Simulation summary

Hf2Co17 (R-3m, #166)
functional: phonons alone in PBEsol, with the spins held in order, at 300 K
phonon-limited electron MFP at room temperature: 17.6 nm
ρ_ph(300 K): 18.54 μΩ·cm